| Compound | Space group | Functional | Result |
|---|---|---|---|
| ordered AlP0.6As0.4 | R3m | r²SCAN | conventional cell volume (hexagonal axes, 30 atoms) 643.7 Å³ |
| SrPdGa | P-6m2 | r²SCAN | unit cell volume (Z = 1) 73.80 Å³ |
| CoPt6Ni5 | Cmmm | PBEsol | cell volume V 308.5 Å³; number of atoms in the cell 24 |
| CsCl-type MgTl | - | AM05 | volume of the unit cell 47.56 Å³; number of formula units Z 1 |